Simulation summary

Formula	Symmetry	System	Method	Remark	Result	observed
Co2TeO3	C2/c	-	r²SCAN+U	-	energy above hull (E_hull) 250 meV atom⁻¹; crystallographic density D_x 5.79 g/cm3; spin-orbit-corrected formation energy per atom -0.886 eV/atom	-
Nb6C5 (11-1) [C2/m] on a HfO2 (111) [Fm-3m] substrate	-	-	r²SCAN+rVV10 with HSE06 band edges	this method failed a lab check: a barrier's change between two metals on one substrate	n-type Schottky barrier 1.37 eV; p-type Schottky barrier 4.06 eV	-
Mg5Pt6Sn	Cmmm	-	r2SCAN	-	ρλ along the worst axis 22.6 ×10⁻¹⁶ Ω m²	-
L10 VIr	P4/mmm	-	PBEsol+DMFT	-	largest persistent d-electron local moment in the paramagnet 0.320 μB; maximum instantaneous local moment of a d shell 1.870 μB; effective mass enhancement 1.274	-
Mn2FePdNi2	P3m1	-	PET-OMat-S (machine-learned potential)	-	VRH shear modulus G 37.06 GPa; E_VRH 101.2 GPa; single-crystal elastic constant C11 224.0 GPa; single-crystal elastic constant C12 99.12 GPa; single-crystal elastic constant C13 57.62 GPa; single-crystal elastic constant C33 245.1 GPa	-
BaLaS2	P6_3/mmc	-	r²SCAN+rVV10	-	optical dielectric constant (real part, 633 nm) 1.8; ε_2 at 633 nm 1.8	-
Mn3Ir	P63/mmc	(10-11) surface, ending in 2 Mn over MnIr	r2SCAN	-	Mn magnetic moment (topmost sites, within atomic spheres) 4.13 μB	-
GaAl2B2N5	Imm2	P = 4 GPa	r2SCAN	-	lowest zone-center optical phonon frequency (negative if imaginary) 185.5 cm⁻¹; isotropic average of the lattice thermal conductivity tensor at room temperature 55.30 W/m·K; κ_l,avg (300 K, no isotope scattering) 57.75 W/m·K	-
Mg3CuSi2	Pnma	-	r2SCAN	-	number of electrons in occupied 3d states per Cu atom 9.7; normalized first moment of the occupied Cu 3d projected density of states about E_F -3.92 eV; number of electrons in occupied 3p states per Si atom 4.0; normalized first moment of the occupied Si 3p projected density of states about E_F -2.61 eV	-
FeBr3	R-3	at 300 kelvin	r²SCAN+U+rVV10	-	lattice thermal conductivity along the a axis within a single 100 nm grain 2.4 W/m·K; κ_L ∥ b (within one 100 nm grain) 2.4 W/m·K; intragranular κ_lat along the c axis (grain size 100 nm) 0.50 W/m·K	-
Ag2B2Se3S	C2	-	r2SCAN	-	electric field gradient (EFG) V_zz at sulfur nuclei -11.7 ×10²¹ V/m²; S quadrupolar asymmetry parameter η_Q 0.94; magnitude of the S quadrupole coupling constant 19.6 MHz; highest-frequency S NQR line 11.1 MHz	-
NaCeP2Se6	P2_1/c	r2SCAN+rVV10 optimized structure	HSE06	-	computed band-gap energy 2.91 eV	-
Cs2NpO4	I4/mmm	-	r2SCAN	-	abs(m_spin) on Np (SOC) 0.88 μB	-
CdCl2	R-3m	-	HSE06+D3(BJ)	-	computed band-gap energy 4.99 eV	CdCl2 (phase not stated): band gap = 6.7 eV (35 K, approximate, onset of interband transition above exciton peak, reflectance)
K2Pt4SeS5	Cm	-	HSE06	-	formation energy -0.83 eV/atom	-
InAl3(BO3)4	R32	at 300 K	r2SCAN	-	lattice component of thermal conductivity (κ_l) 10 W/m·K; monoisotopic lattice thermal conductivity 10 W/m·K; lattice thermal conductivity of a polycrystal with 100 nm grains 6.8 W/m·K; thermal diffusivity of the lattice 3.7 mm²/s; isochoric volumetric heat capacity 2.74 MJ/(m³ K); anharmonic linewidth/frequency (heat-capacity-weighted, %) 1.1	-
Cu2InAlS2TeSe	P1	-	PBEsol	-	lattice parameter along the a axis 5.608 Å; b lattice parameter 5.629 Å; lattice parameter c 17.27 Å; crystallographic density D_x 5.055 g/cm3; average distance from each atom to its closest neighbor 2.354 Å	-
NaGdTiO4	Pbcm	-	r²SCAN+U	-	rigidity modulus 53 GPa; Young modulus 138 GPa	-
ordered Hf0.75Zr0.25S2	R-3m	-	r²SCAN + SOC	The undoped crystal's own electrons and holes change the coefficient by 10 μV/K or more up to 10¹⁸ per cm³ at 900 K, and the second set's often at heavier doping and lower temperature too. Those values hang on the gap, and on giving electrons and holes the same relaxation time. r2SCAN usually makes a gap too narrow. HSE06 gives these bands a gap of 1.69 eV	Seebeck coefficient at zero doping and T = 600 K -243 μV/K; Seebeck coefficient at zero doping and T = 900 K -162 μV/K	-
Sr2ZnTe2F2	P-4m2	-	r2SCAN	-	number of electrons in occupied 3d states per Zn atom 10; Zn 3d-band center vs. VBM (occupied states) -6.80 eV; number of electrons in occupied 5s states per Te atom 1.9; Te 5s-band center vs. VBM (occupied states) -10.47 eV; number of electrons in occupied 5p states per Te atom 5.2; Te 5p-band center vs. VBM (occupied states) -1.74 eV	-
Rh3PbBiS2	R-3m	-	r2SCAN	-	formation energy -0.42 eV/atom	-
BiCdO2Br	P2_1/m	-	r²SCAN+rVV10	-	m*_DOS (electrons) 0.55 mₑ; effective density of states at the conduction band edge at room temperature 1e+19 cm^-3; energy difference between the first and second conduction bands 0.98 eV; m_h* 1.8 mₑ; hole DOS mass m_dh 3.0 mₑ; effective density of states in the valence band at room temperature 1.3e+20 cm^-3	-
ordered Sn0.2Si0.8C	R3m	-	PBEsol	-	bulk elastic modulus 198 GPa	-
CoFeAs	F-43m	-	MS-B86bl	-	net magnetic moment μ 0.39 μB per atom	-
half-Heusler NbRuSb	F-43m	-	r2SCAN	-	most intense Raman peak 187 cm⁻¹; strongest Raman peak area as % of total spectral area 79; Raman efficiency of the strongest peak 10000 ×10⁻⁹ per cm per sr; Raman scattering efficiency dS/dΩ summed over all modes 13000 ×10⁻⁹ per cm per sr; mean ε_∞ 20.12	-
Fe2O(SO4)2	C2/m	-	r²SCAN+U and HSE06	-	high-frequency dielectric constant ε_∞ 3.37; ionic contribution to the dielectric constant 5.79; optical index n 1.84; n_max − n_min 0.054; sub-bandgap reflectance 0.087; electronic dipole polarizability 16.4 Å³ per formula unit	-
YCr3Fe9	Imm2	-	r2SCAN	-	formation energy 0.09 eV/atom	-
Mn5GaS8	F-43m	-	r2SCAN	-	spectral position of the reflectivity minimum 620 nm; R at the reflectance dip 16 %	-
AgInSn	Ima2	-	r2SCAN	-	400–700 nm absorption cross section per volume of a sphere in water in the small-particle limit 8.6 μm²/μm³; 700–1350 nm absorption cross section per volume of a sphere in water in the small-particle limit 1.9 μm²/μm³	-
CuIn2	Fm-3m	-	HISS	-	V/N 21.0 Å³ per atom	-
KAgCu2Cl4	I222	-	r²SCAN+rVV10	-	energy above hull (E_hull) 33 meV atom⁻¹; atomization energy per atom 3.23 eV/atom; crystallographic density D_x 3.70 g/cm3	-
KCuO	I4/mmm	-	r²SCAN + SOC	The undoped crystal's own electrons and holes change the coefficient by 10 μV/K or more up to 10¹⁸ per cm³ at 900 K, and the second set's often at heavier doping and lower temperature too. Those values hang on the gap, and on giving electrons and holes the same relaxation time. r2SCAN usually makes a gap too narrow; The holes are so heavy that they may hop rather than move in bands, which the calculation assumes	S (undoped, τ ∝ 1/DOS, 900 K) -919 μV/K	-